DFT results

Ag3AsO4 (P-43n) by self-consistent phonons (a learned potential corrected by r²SCAN, on DFT's structure as the potential relaxed it when warm) -> anharmonicity score at 600 K for classical nuclei from SCPH with an r²SCAN-corrected ML potential 0.40, static-limit frequency of the lowest-lying mode that doubles the unit cell, from SCPH at 600 K with a machine-learned potential corrected to the r2SCAN level 10 cm⁻¹, static ω_min in the supercell (SCPH, r2SCAN-corrected ML potential, T = 600 K) 9 cm⁻¹, S_vib (600 K, SCPH, r2SCAN-corrected MLIP) 370.4 J/(mol K), SCPH lattice vibrational free energy at 600 K (r2SCAN-corrected machine-learned force field) -126.0 meV per atom